Simulation summary

When TiMnRhPt (F-43m) is calculated with DFT-r2SCAN, the states at Fermi level with spin-orbit coupling is 0.73 per eV per atom and the cohesive energy with spin-orbit coupling is 5.33 eV/atom. We ran DFT-r2SCAN on IrPd2Zn3Ga3 (P-62m) and found that its states at Fermi level with spin-orbit coupling is 0.27 per eV per atom.